Compound; Space group; System; Theory; Result
BaSrTi₂O₆ (110) (I4mm) [perovskite (100)] grown on PrOBr (001) (P4/nmm); -; -; r2SCAN+rVV10; "interface separation energy 0.53 J/m^2; shortest film–substrate distance 2.82 Å; interfacial dipole 0.90 eV"
K₂HgO₂ (001) (I4/mmm) deposited on GaAs (110) (F4̄3m); -; -; r2SCAN+rVV10 with HSE06 band edges; "barrier height for holes going from K₂HgO₂ to GaAs 0.475 eV; barrier height for electrons going from GaAs to K₂HgO₂ 2.46 eV"
MgZnSe2; R3m; Al on Mg's site, in the growth that favours it most; r2SCAN+rVV10 with HSE06 band edges; "formation energy at the VBM for charge state +1 -1.97 eV; formation energy at the VBM for charge state 0 0.76 eV; formation energy at the VBM for charge state -1 4.18 eV"
Ag₂AlSbS₄; P1; -; DFT (r2SCAN); "elastic modulus c44 23.7 GPa; elastic modulus c55 15.3 GPa; elastic modulus c66 18.9 GPa; elastic modulus c14 7.6 GPa; elastic modulus c15 -5.0 GPa; elastic modulus c16 -4.2 GPa"
Ba₃Ca₂Si₂N₆; C2/c; Al substituting for Si (Al_{Si}); r2SCAN with HSE06 band edges; "E_ZPL (electron capture, initial charge 0) 2.00 eV; dFC (electron capture, initial charge state 0) 0.37 eV; average vibrational quantum for electron capture by a centre of charge 0 54 meV; PL band maximum ħω_max for radiative capture of a CBM electron in charge state 0 1.63 eV"
Zr₅Ga₃O; P6₃/mcm; -; DFT (r2SCAN); mean interband ε″ (800–2500 nm) 31
Ca₂VO₄; Fd3̄m; -; hybrid DFT (HSE06); max. atomic spin moment ms 0.996 Bohr magnetons
RbCuScBr₆; P1; -; hybrid DFT (HSE06); calculated minimum direct band gap 2.10 eV